{"formula": "Cs₂MoBr₅I", "sg": "I4mm, tetragonal", "xc": "SevenNet-l3i5 (machine-learned potential)", "remark": "without LO-TO splitting", "highest optical phonon frequency at Γ [cm-1]": 209}
{"formula": "MgAg2SnS4", "sg": "P-42m", "case": "-3% biaxial strain in the (001) plane", "xc": "DFT (r2SCAN)", "remark": "without LO-TO splitting", "highest optical phonon frequency at Γ [cm-1]": 372}